## ScAgZnSn (space group Pmmm)
LAK results
cell volume (Z = 1): 81.67 Å³
volume per atom: 20.42 Å³

## Cd2Hg2SSe3 (space group P3m1, trigonal)
Stillinger-Weber (force field) results
unit cell volume: 217.3 Å³
number of formula units Z: 1

## PbMoF6 (space group R-3)
r2SCAN results
remark: doubtful: it relaxed to a cell whose proportions differ from the given one's by over 8%
volume of the conventional unit cell (hexagonal axes): 402.4 Å³
number of formula units Z: 3

## Sc4CS3 (space group Cmmm, orthorhombic)
BLYP results
conventional cell volume: 277.6 Å³
number of formula units Z: 2

## TlGeSe3 (space group Cc, monoclinic)
r2SCAN results
unit-cell volume: 1234 Å³
number of formula units Z: 8

## Na3NiSbO5 (space group C2/m, monoclinic)
r2SCAN results
unit cell volume (Z = 4): 447.2 Å³
volume per atom: 11.18 Å³

## wurtzite AlSb
PBEsol+D3(BJ) results
conventional cell volume: 112.8 Å³
number of atoms in the cell: 4

## MoSi (space group P2_13, cubic)
TPSS results
unit-cell volume: 114.4 Å³
number of formula units Z: 4
volume per atom: 14.29 Å³

## Rb2TlBr3 (space group Immm, orthorhombic)
PBEsol results
conventional cell volume: 460.0 Å³
number of atoms in the cell: 12

## SrGa2S4 (space group Fddd)
PBE0 results
conventional cell volume: 5329 Å³
number of atoms in the cell: 224

## ferroelectric NaNO2
PBEsol results
cell volume (Z = 2): 106.6 Å³
volume per atom: 13.32 Å³

## AuBr2 (space group P-1, triclinic)
r2SCAN+rVV10 results
volume of the unit cell: 339.2 Å³
number of formula units Z: 4

## D019 La3Al
r2SCAN results
cell volume (Z = 2): 247.6 Å³
volume per atom: 30.95 Å³

## CaBeSbH (space group P3m1, trigonal)
HSEsol results
cell volume (4 atoms): 67.28 Å³

## hexagonal CdTe
Stillinger-Weber (force field) results
unit-cell volume (Z = 2): 135.9 Å³
volume per atom: 33.97 Å³

## CsRbGeCl4 (space group I4mm, tetragonal)
r2SCAN+rVV10 results
unit cell volume (14 atoms): 449.7 Å³

## Ta2Re2SeTe7 (space group P3m1)
r2SCAN+rVV10 results
cell volume V: 310.7 Å³
number of formula units Z: 1

## LaRuSiN (space group P4/nmm)
r2SCAN results
unit-cell volume: 133.0 Å³
number of formula units Z: 2

## CaZnSi2N4 (space group I-4, tetragonal)
r2SCAN results
unit cell volume (16 atoms): 179.9 Å³

## MgO (space group Pm-3m)
SCAN+rVV10 results
volume of the conventional unit cell (Z = 1): 17.75 Å³

## CoB (space group Pnma)
MACE-MPA-0 (machine-learned potential) results
conventional cell volume (8 atoms): 62.07 Å³

## Ge5Si (space group Imm2)
LDA results
unit cell volume: 256.9 Å³
number of formula units Z: 2

## HfNbSi2SbSe (space group P4/nmm, tetragonal)
r2SCAN results
unit-cell volume: 218.5 Å³
number of formula units Z: 2

## monoclinic Li2ZrO3 (space group C2/c, monoclinic)
vdW-DF-cx results
volume of the conventional unit cell (Z = 4): 241.9 Å³